First-principles data

At the PET-OMAD-S (machine-learned potential) level, Ag2C3S3 [P-1] shows a cell volume of 277.2 Å³ and a number of atoms in the cell of 16.

According to r²SCAN, MnAu8In2 [Immm] has a conventional cell volume (Z = 2) of 413.4 Å³ and a volume per atom of 18.79 Å³.

According to revPBE+D3, GaS [P-6m2] has a volume of the conventional unit cell of 176.2 Å³ and a number of formula units Z of 4.

According to HSE, cubic potassium sodium niobium oxide K3NaNb4O12 [Im-3m] has a cell volume V of 499.7 Å³ and a number of formula units Z of 2.